[r2SCAN meta-GGA] FeAl6Ge2 [P-62m]: rigidity modulus = 53.9 GPa, Young modulus = 136 GPa, Poisson ratio (ν) = 0.26, density = 4.24 g/cm3, bulk modulus (K) = 92.1 GPa, elastic anisotropy (universal index) = 0.11
[r2SCAN meta-GGA] KPdSn [C2/m]: g(E_F) = 0.23 per eV per atom
[r2SCAN meta-GGA] In₃BAl₂Sb₆ [Pmm2]: Voigt–Reuss–Hill shear modulus = 28.66 GPa, Young's modulus (Voigt–Reuss–Hill average) = 72.70 GPa, VRH Poisson's ratio = 0.268, empirical Vickers hardness estimate = 4.328 GPa, longitudinal acoustic velocity (polycrystalline average) = 4.152 km/s, aggregate shear-wave velocity V_S = 2.336 km/s
[r2SCAN meta-GGA] NiPd₆Ga₂ [Fmmm]: average Bader charge of Ni = 0.28 e, average Bader charge of Pd = -0.28 e, average Bader charge of Ga = 0.71 e
[GGA-PBEsol] Nb₂VAu₉ [P3̄m1]: incompressibility = 167 GPa
[r2SCAN with HSE06's shift] glassy 38.2ZnO·34.4SnO₂·14Al₂O₃·13.4Ga₂O₃ (remark: a learned potential made the glass): refractive index (633 nm) = 1.923
[PET-MAD-S 1.6 (machine-learned potential)] Sc₂RuPd [Fm3̄m]: Voigt–Reuss–Hill shear modulus = 50.68 GPa, Young's modulus (Voigt–Reuss–Hill average) = 133.3 GPa, single-crystal elastic constant C11 = 178.6 GPa, single-crystal elastic constant C12 = 91.11 GPa, single-crystal elastic constant C44 = 55.92 GPa, VRH Poisson's ratio = 0.315
[r2SCAN meta-GGA] TlNbV₂O₈ [Pnma]: bulk-to-shear modulus ratio = 1.68, compressional wave velocity = 3.28 km/s, transverse speed of sound = 1.89 km/s, average elastic wave velocity v_m = 2.10 km/s, Θ_D = 250 K, κ_min = 0.63 W/(m K)
[r2SCAN shifted to the HSE06 gap] Bi₆O₈S [R3̄]: static refractive index n(0) = 2.46, high-frequency dielectric constant ε_∞ = 6.03, refractive index at a wavelength of 589 nm = 2.62, optical anisotropy Δn in the long-wavelength limit = 0.018, refractive-index anisotropy at 589 nm = 0.036, V_d = 11
[r2SCAN+U+rVV10] C₄H₆K₂MoO₁₁ [P2₁]: molybdenum electric field gradient (V_zz) = 10.0 ×10²¹ V/m², EFG asymmetry (Mo) = 0.23, magnitude of e²qQ/h at the Mo site = 5.33 MHz, highest NQR transition frequency for Mo = 1.58 MHz
[r2SCAN meta-GGA] Li₂W₂O₇ [P1̄], temperature: 600 K: lattice contribution to the thermal conductivity = 2.3 W/(m K), lattice thermal conductivity without isotope scattering = 2.3 W/(m K), κ_lat (grain size 100 nm) = 1.9 W/(m K), lattice thermal diffusivity = 0.75 mm²/s, constant-volume volumetric heat capacity ρc_v = 3.03 MJ/(m³ K), heat-capacity-weighted anharmonic linewidth-to-frequency ratio in percent = 6.3
[MACE-MPA-0 (machine-learned potential)] NbAlF₅ [Immm]: atomic volume = 13.6 Å³ per atom